First-principles data

| crystal | space group | theory | result |
|---|---|---|---|
| tetragonal ScNpTiO₆ | #102 | r²SCAN | volume of the unit cell 223.6 Å³; number of atoms in the cell 18 |
| cubic Fe₃Rh | #225 | SevenNet-l3i5 (machine-learned potential) | volume of the unit cell (16 atoms) 204.8 Å³ |
| rhombohedral Dy₄MgBi₅ | #166 | r²SCAN | volume of the unit cell (hexagonal axes, Z = 3) 924.3 Å³ |
| tetragonal Ba₂Ca₂Sb₂O | #139 | r²SCAN | volume of the unit cell 426.9 Å³; number of atoms in the cell 14 |